- La3BiS2 (P-3m1): r2SCAN+rVV10 net magnetic moment 0.00 μB/formula unit
- InFe3O6 (R3): PBE+U (remark: another spin order may be lower) net magnetic moment 5.0 μB/formula unit
- spinel ZnV2O4: LDA (remark: not the ground state) net magnetic moment 3.86 μB/formula unit
- RbUTeSe (R3m): r2SCAN+rVV10 net magnetic moment 3.0 μB/formula unit
- GdCo2Ge2 (I4/mmm): HSE06 (remark: not the ground state) net magnetic moment 6.98 μB/formula unit
- MnCd3O4 (Pm-3m): PBEsol (remark: not the ground state) net magnetic moment 4.90 μB/formula unit
- sulvanite-type copper vanadium telluride: r2SCAN net magnetic moment 0.00 μB/formula unit
- Sc2CuSe (P4/nmm): r2SCAN+rVV10 net magnetic moment 0.00 μB/formula unit
- Pt5Co2Sn (I4/mmm): HSE06 (remark: another spin order may be lower) net magnetic moment 4.93 μB/formula unit
- Hf2VSe3Te3 (Cm): vdW-DF-cx (remark: another spin order may be lower) net magnetic moment 1.46 μB/formula unit
- AgHfGeO5 (C2/c): r2SCAN net magnetic moment 0.00 μB/formula unit
- ZrTaCo4 (F-43m): r2SCAN net magnetic moment 4.96 μB/formula unit
- LaIrSbO6 (P312): r2SCAN net magnetic moment 1.00 μB/formula unit
- Zn2Ti5O12 (P63mc): HSE06 net magnetic moment 0.00 μB/formula unit
- Sr2Fe2O5 (Fmmm): r2SCAN+U net magnetic moment 0.00 μB/formula unit
- In2SeS2 (Cm): r2SCAN net magnetic moment 0.00 μB/formula unit